1. MgCuAs in P3m1: DFT (PBEsol) formation energy -0.31 eV/atom